Computed values

| Formula | Symmetry | Theory | Result |
|---|---|---|---|
| Co5Ga4Al | P4/mmm, tetragonal | HSE06 hybrid DFT | unit cell volume 113.7 Å³; number of formula units Z 1 |
| ceria (CeO2) | Fm-3m, cubic | TM | unit cell volume 160.2 Å³; number of atoms in the cell 12 |
| LaNiAsH2 | P-6m2, hexagonal | r2SCAN meta-GGA | unit cell volume (5 atoms) 66.70 Å³; volume per atom 13.34 Å³ |
| Y2Zn3P4 | P21/m, monoclinic | r2SCAN meta-GGA | volume of the unit cell 360.4 Å³; number of atoms in the cell 18; volume per atom 20.02 Å³ |
| AlSiS4 | C2/m, monoclinic | r2SCAN meta-GGA | unit-cell volume 534.2 Å³; number of atoms in the cell 24 |
| In12Ga6Ge | R-3 | r2SCAN meta-GGA | volume of the conventional unit cell (hexagonal axes, Z = 3) 1407 Å³ |
| Zr4W4Al3Ga | Amm2 | DFT (PBEsol) | unit cell volume (24 atoms) 427.3 Å³ |
| antiperovskite Na3OCl | - | DFT (PBE) | volume of the unit cell 93.30 Å³; number of atoms in the cell 5 |
| Hf4PtAg | P4/mmm, tetragonal | DFT (PBEsol) | volume of the unit cell 116.6 Å³; number of formula units Z 1; volume per atom 19.44 Å³ |
| NbW4Mo5 | P4/mmm, tetragonal | DFT (PBEsol) | volume of the unit cell 156.6 Å³; number of formula units Z 1 |
| TaPtNi2 | I4/mmm, tetragonal | MACE-MPA-0 (machine-learned potential) | unit cell volume (Z = 2) 109.7 Å³ |
| CeP2S6 | P42/m | r2SCAN+rVV10 | conventional cell volume 456.3 Å³; number of atoms in the cell 18 |
| 1T-VSeS | P3m1, trigonal | DFT-LDA | unit cell volume 50.24 Å³; number of formula units Z 1; volume per atom 16.75 Å³ |
| SO2 | P42/mnm, tetragonal | r2SCAN+D3(BJ) | unit cell volume 61.01 Å³; number of atoms in the cell 6; volume per atom 10.17 Å³ |
| ordered Hf0.5Zr0.5SiAs | P4mm, tetragonal | r2SCAN meta-GGA | unit-cell volume (6 atoms) 107.4 Å³ |
| AgGa2AsTe2 | I-4m2, tetragonal | r2SCAN+SOC | volume of the conventional unit cell (12 atoms) 334.8 Å³; volume per atom 27.90 Å³ |
| Ca4HgO5 | I4/m, tetragonal | mBEEF | unit cell volume 287.3 Å³; number of atoms in the cell 20 |
| Sn2TiBiO6 | Fm-3m, cubic | SevenNet-0 (machine-learned potential) | unit cell volume 569.0 Å³; number of atoms in the cell 40 |
| InAl3O6 | R3 | PBEsol+D3(BJ) | unit cell volume (hexagonal axes) 281.8 Å³; number of formula units Z 3 |
| ordered Mo0.5W0.5Se2 | P-3m1, trigonal | rev-vdW-DF2 | cell volume 247.3 Å³; number of atoms in the cell 12 |
| CdZn2Te3 | Cc, monoclinic | SevenNet-l3i5+D3(BJ) (machine-learned potential) | volume of the unit cell (Z = 4) 727.2 Å³ |
| TiNb | Cmmm, orthorhombic | r2SCAN meta-GGA | cell volume 69.32 Å³; number of atoms in the cell 4; volume per atom 17.33 Å³ |
| Zn3Hg3Se5Te | P3m1, trigonal | PET-OMAD-S (machine-learned potential) | conventional cell volume (12 atoms) 316.1 Å³ |
| inverse spinel FeGa2O4 | Imma, orthorhombic | r2SCAN+rVV10 | cell volume V 288.7 Å³; number of formula units Z 4 |